Task: estimate the r²SCAN+rVV10 result for Ca4PbO5 (space group C2/m).
Answer: magnetic moment per formula unit 0.00 μB

Task: estimate the r2SCAN result for Pd₇Ti (space group Fm3̄m).
Answer: magnetic moment per formula unit 0.00 μB

Q: What does r2SCAN give for Co2PdZn2 (space group P4/mmm) (remark: the magnetic order is undecided)?
A: The magnetic moment per formula unit is 0.00 μB.

Task: estimate the LAK result for FeCrI₄ (space group Cm) (remark: another spin order may be lower).
Answer: magnetic moment per formula unit 7.93 μB

Q: What does HSE06 give for InKS₂ (space group R3̄m)?
A: The magnetic moment per formula unit is 0.00 μB.

Task: estimate the r2SCAN result for Cr₂Sc₂Rb₂O₇ (space group P3̄m1) (remark: another spin order may be lower).
Answer: magnetic moment per formula unit 5.95 μB

Task: estimate the r²SCAN+U result for CuTi₃Sn₂P₆O₂₄ (space group P1).
Answer: magnetic moment per formula unit 1.00 μB

Task: estimate the r2SCAN result for SrY2ZrN4 (space group Cmmm).
Answer: magnetic moment per formula unit 0.00 μB

Q: What does PBEsol+SOC give for ReNaF₆ (space group R3̄m) (remark: another spin order may be lower)?
A: The magnetic moment per formula unit is 1.85 μB.

Q: What does r2SCAN give for Ag₄Cu₅ (space group I4/mmm)?
A: The magnetic moment per formula unit is 0.00 μB.

Task: estimate the HSEsol result for ZnCoRe₂ (space group P4mm) (remark: another spin order may be lower).
Answer: magnetic moment per formula unit 1.98 μB

Q: What does PBEsol give for NiUP₂ (space group P4/nmm) (remark: another spin order may be lower)?
A: The magnetic moment per formula unit is 1.13 μB.

Task: estimate the r2SCAN result for Y₅Si₂Te (space group I4/mcm).
Answer: magnetic moment per formula unit 2.83 μB

Task: estimate the r²SCAN+rVV10 result for BiCuS2 (space group Pnma).
Answer: magnetic moment per formula unit 0.00 μB

Task: estimate the r2SCAN result for Ba₂AsVO₆ (space group Amm2) (remark: doubtful: the k-mesh, or the interpolation on it, may be too coarse; another spin order may be lower).
Answer: magnetic moment per formula unit 0.75 μB

Q: What does vdW-DF-C09 give for Cu₄RhFe (space group Amm2) (remark: another spin order may be lower)?
A: The magnetic moment per formula unit is 3.19 μB.

Q: What does r2SCAN give for orthorhombic yttrium cobaltite?
A: The magnetic moment per formula unit is 0.00 μB.

Q: What does r²SCAN+D4 give for MoZnTeO₆ (space group P2₁2₁2)?
A: The magnetic moment per formula unit is 0.00 μB.

Q: What does r2SCAN give for K5AgI4 (space group I4/m)?
A: The magnetic moment per formula unit is 0.00 μB.

Q: What does PBE+U give for V₂Na₂O₅F₂ (space group C2/c)?
A: The magnetic moment per formula unit is 0.00 μB.

Task: estimate the r2SCAN result for Ba₃As₂O₆ (space group P1̄).
Answer: magnetic moment per formula unit 0.00 μB

Task: estimate the r²SCAN+rVV10 result for orthorhombic PdS2 (space group Pbca).
Answer: magnetic moment per formula unit 0.00 μB

Q: What does r2SCAN give for AlTa₃C (space group Cmcm)?
A: The magnetic moment per formula unit is 0.00 μB.

Q: What does r2SCAN give for SnZr₃N (space group Cmcm)?
A: The magnetic moment per formula unit is 0.00 μB.